crystal, space group, functional, strongest infrared line [cm-1], strongest infrared line's intensity [km/mol], total infrared intensity [km/mol], highest polar longitudinal frequency [cm-1]
Ba2PtZrO6, Fm-3m, DFT-r2SCAN, 546, 7484, 12355, 719
W3MoTe4Se4, P3m1, r²SCAN+rVV10 and r²SCAN, 242, 293, 497, 298
MnCr2GeSe6, R3, r²SCAN+U and HSE06, 258, 722, 2674, 272
zinc-blende manganese monotelluride, -, r²SCAN+rVV10 and PBEsol+U, 191, 261, 261, 217
Ba2OBr2, Ibam, r²SCAN+rVV10 and r²SCAN, 297, 675, 1705, 410